r2SCAN+D3(BJ) gives PtS2 [C2/m, monoclinic] a conventional cell volume (Z = 4) of 229.6 Å³. PBE0 gives Na2WO4 [Fd-3m, cubic] a conventional cell volume (Z = 8) of 764.4 Å³. DFT-r2SCAN gives BaBi2O6 [Fddd, orthorhombic] a conventional cell volume (Z = 8) of 1250 Å³. GFN1-xTB (tight binding) gives Ga2AlAs3 [Cm, monoclinic] a conventional cell volume of 557.3 Å³ and a number of atoms in the cell of 24. DFT-r2SCAN gives BaSrZrSnO6 [P42/mmc, tetragonal] a conventional cell volume (Z = 2) of 282.5 Å³. r2SCAN+rVV10 predicts that Cs4ZnSe3 [Pnma, orthorhombic] has a conventional cell volume (Z = 4) of 1313 Å³. DFT-r2SCAN gives SrCaNI [P-6m2, hexagonal] a conventional cell volume of 199.5 Å³ and a number of formula units Z of 2. DFT-HSE06 predicts that Cd2HgZnTe4 [Cm, monoclinic] has a conventional cell volume of 538.6 Å³ and a number of formula units Z of 2. DFT-r2SCAN predicts that CuSi2P3 [Cc, monoclinic] has a conventional cell volume (Z = 4) of 427.9 Å³ and a volume per atom of 17.83 Å³. DFT-r2SCAN predicts that Ti4Pd20AgAu11In4 [P-1, triclinic] has a conventional cell volume of 1286 Å³ and a number of formula units Z of 2. WC predicts that ScZrCo4 [F-43m, cubic] has a conventional cell volume of 313.0 Å³ and a number of atoms in the cell of 24. DFT-PBEsol predicts that Pt2AuAg [C2/m, monoclinic] has a conventional cell volume (8 atoms) of 126.0 Å³. r2SCAN+D4 gives BaAlAs2O8 [P-3m1, trigonal] a conventional cell volume (Z = 1) of 175.7 Å³ and a volume per atom of 14.64 Å³. DFT-r2SCAN predicts that Hf3Zr3PtSb2 [P-62m, hexagonal] has a conventional cell volume of 194.3 Å³ and a number of formula units Z of 1. r2SCAN+rVV10 predicts that Pb4C3Ge [R3m] has a conventional cell volume (hexagonal axes) of 513.7 Å³, a number of atoms in the cell of 24 and a volume per atom of 21.41 Å³. DFT-r2SCAN predicts that Ni2CrWO8 [Pmma, orthorhombic] has a conventional cell volume (24 atoms) of 288.7 Å³ and a volume per atom of 12.03 Å³.